Simulation summary

r²SCAN+rVV10 run on CaSc2Se4 [P2/m, no. 10] finished: volume of the conventional unit cell = 175.4 Å³, number of atoms in the cell = 7
DFT-LDA run on CaRhSiN [P4/nmm] finished: cell volume (Z = 2) = 119.9 Å³
GFN1-xTB (tight binding) run on Al5P4As [I-4m2, no. 119] finished: cell volume = 429.5 Å³, number of atoms in the cell = 20, volume per atom = 21.47 Å³
r²SCAN+rVV10 run on MnZrI6 [P-31c] finished: unit cell volume (16 atoms) = 599.5 Å³
r²SCAN+rVV10 run on BiSeI (bismuth selenoiodide) [Pmmn, no. 59] finished: unit cell volume = 215.6 Å³, number of formula units Z = 2
GFN1-xTB (tight binding) run on SiGe [Pmma, no. 51] finished: unit cell volume = 92.41 Å³, number of atoms in the cell = 4, volume per atom = 23.10 Å³
r²SCAN+rVV10 run on Ca2HgN2 [I4/mmm, no. 139] finished: cell volume (Z = 2) = 168.8 Å³, volume per atom = 16.88 Å³
r2SCAN meta-GGA run on Sc4GaN5 [R3m, no. 160] finished: cell volume (hexagonal axes) = 418.3 Å³, number of formula units Z = 3
HSE06 hybrid DFT run on columbite titanium dioxide finished: unit cell volume = 121.3 Å³, number of formula units Z = 4, volume per atom = 10.11 Å³
DFT (PBEsol) run on HfTiN2 [R3m] finished: volume of the conventional unit cell (hexagonal axes) = 157.1 Å³, number of formula units Z = 3
r2SCAN meta-GGA run on In2PbBr2I2 [C2/m] finished: conventional cell volume (Z = 2) = 547.6 Å³, volume per atom = 39.11 Å³
DFT (PBEsol) run on Au3Al [P4/mmm, no. 123] finished: cell volume V (Z = 1) = 65.96 Å³